Computed values

r2SCAN meta-GGA run on ScMgAu2Zn2 (P-3m1), (0001) surface, terminated by AuZn over Sc finished: workfunction = 4.43 eV
r2SCAN meta-GGA run on Ca2AgGe (P4/mmm) finished: electric field gradient V_zz at Ca = -0.91 ×10²¹ V/m², asymmetry parameter of the electric field gradient at Ca = 0.00, Ca quadrupolar coupling magnitude = 0.897 MHz, highest NQR transition frequency for Ca = 0.192 MHz, electric field gradient V_zz at Ag = 3.63 ×10²¹ V/m², asymmetry parameter of the electric field gradient at Ag = 0.00
r2SCAN meta-GGA run on Ba2Pt4In3 (Cmce) finished: indium 5p occupation number per atom = 2.2, normalized first moment of the occupied In 5p projected density of states about E_F = -3.19 eV
r2SCAN meta-GGA run on Lu3ScN2O3 (Cm) finished: Lu–neighbour distance averaged over the 3 closest atoms = 2.192 angstrom, Sc–neighbour distance averaged over the 3 closest atoms = 2.078 angstrom
r2SCAN+rVV10 with HSE06 band edges run on Pnma Ca2Si(011) on F-43m BN(110) finished: VBO (Ca2Si relative to BN) = 3.64 eV, CBO (Ca2Si relative to BN) = -1.48 eV
r2SCAN meta-GGA run on CaAg2SiSe4 (I222) finished: net magnetization = 0.00 μB/atom
r2SCAN+rVV10 run on Ba2PdAg3Sb4 (P-4m2) finished: density of electronic states at ε_F = 0.44 per eV per atom
r2SCAN meta-GGA run on SrDySi4N7 (P63mc) finished: electron effective mass m* = 0.48 m_e
HSE06 hybrid DFT run on Ca2NiPd (Fm-3m), fixed Ca2PtPd cell (remark: doubtful: the cells may be in different spin or electronic states, so their differences needn't come from the stated change; without LO-TO splitting) finished: highest Γ-point phonon frequency = 208 1/cm
r2SCAN + SOC run on AgHgVO4 (C2) finished: undoped Seebeck coefficient α at 900 K (scattering rate ∝ DOS) = -565 μV K⁻¹
DFT-LDA run on MgAg2Te2 (P-3m1) (remark: doubtful) finished: static dielectric constant = 24.4
HSE06+BSE run on CsCdGaCl6 (P312) finished: binding energy E_b of the lowest-energy direct exciton = 1.527 eV, lowest dipole-allowed exciton energy = 3.980 eV, BSE refractive index at 589 nm = 1.836
r2SCAN meta-GGA run on Sc2PtSi2 (C2/m) finished: C44 = 63.0 GPa, C55 = 72.4 GPa, C66 = 67.7 GPa, C15 = 6.1 GPa, C25 = 11.8 GPa, C35 = 14.1 GPa
r2SCAN meta-GGA run on Ti2Ir2BiSb (P-4m2) finished: minimum optical phonon frequency ω_min at the Γ point (imaginary modes negative) = 78.25 1/cm
Stillinger-Weber (force field) run on Zn8SeTe7 (P3m1) finished: minimum optical phonon frequency ω_min at the Γ point (imaginary modes negative) = 22.31 1/cm
r2SCAN meta-GGA run on Li3BaCrN3 (R-3) finished: cell volume per atom = 12.4 Å^3/atom
r2SCAN meta-GGA run on Mn5Rh6Si (Immm) finished: maximum spin moment within an atomic sphere = 3.94 μ_B
r2SCAN+U run on PbMn2O6 (P-31m) finished: calculated minimum direct band gap = 1.36 eV, calculated band gap in the presence of spin-orbit coupling = 1.19 eV
r2SCAN+rVV10 run on amorphous Bi39Ta33Hf28 oxide (remark: a learned potential made the glass) finished: mass density = 8.73 g/cm3
HSE06 hybrid DFT run on Co4SbAs3 (Pm) finished: calculated band gap = 0.00 eV
r2SCAN meta-GGA run on FePt12In3 (P4/mmm), In_Pt^0 (site 5 of 5), 32-atom supercell finished: DOS near E_F (about ±0.4 eV) = 0.494 states/eV per atom, spin polarisation in the vicinity of the Fermi level = 2.75 %, net spin magnetic moment per cell = 10.07 μ_B, maximum local spin moment = 3.640 μ_B
r2SCAN meta-GGA run on Ni8AlP2 (Immm) finished: bare conduction-electron plasma energy E_p = 3.55 eV, smallest principal value of unscreened ħω_p = 2.85 eV, energy of the lowest plasmon mode = 20.26 eV, localised surface plasmon Q factor (−ε_1/ε_2) for 633 nm light = 0.40, solar absorptance of an opaque sample = 39 %, daylight transmittance of a 10 nm film = 29 %
r2SCAN+rVV10 run on Cs2Rb5O2Cl3 (I4/mmm) finished: average QTAIM charge of Cs = 0.80 e, average QTAIM charge of Rb = 0.80 e, average QTAIM charge of O = -1.50 e, average QTAIM charge of Cl = -0.87 e
CCSD(T) embedded in RPA+ run on rock-salt RbCl, vacancy-mediated chlorine self-diffusion, singly positive finished: E_m (shortest jump, 4.68 Å) = 0.69 eV
r2SCAN+rVV10 run on trigonal SiTe2(10-10)/tetragonal ZnSiAs2(110) interface finished: shortest distance across the interface = 2.36 angstrom, interface dipole = -0.21 eV
r2SCAN meta-GGA run on FeAu5 (C2/m) finished: average QTAIM charge of Fe = 0.88 e, average QTAIM charge of Au = -0.18 e
r2SCAN+U run on LiCoPO4 (C2/c), calculated at 300 K finished: 50% thermal conductivity accumulation frequency = 91 1/cm, 90% thermal conductivity accumulation frequency = 206 1/cm
r2SCAN+rVV10 run on C13H20Cl2N2Ru (Cc) finished: nitrogen 2p occupation number per atom = 3.6, VBM-referenced center of mass of the occupied N 2p partial DOS = -6.35 eV, hydrogen 1s occupation number per atom = 0.7, VBM-referenced center of mass of the occupied H 1s partial DOS = -6.05 eV, ruthenium 4d occupation number per atom = 6.7, VBM-referenced center of mass of the occupied Ru 4d partial DOS = -1.70 eV
r2SCAN meta-GGA run on half-Heusler NbIrSn finished: C11 = 284 GPa, C12 = 139 GPa, C44 = 82.3 GPa
r2SCAN meta-GGA run on Sr2DyRuO6 (P21/c), (10-1) surface, terminated by O over O and O, from the bulk band edges (remark: 4f levels left out) finished: surface electron affinity (EA) = 4.24 eV
DFT (PBEsol) run on YZrPt6 (P4/mmm) finished: bulk modulus = 220 GPa
r2SCAN+rVV10 run on pyrite-type CuS2(100)/trigonal SrMg2Bi2(0001) interface finished: shortest distance across the interface = 2.49 angstrom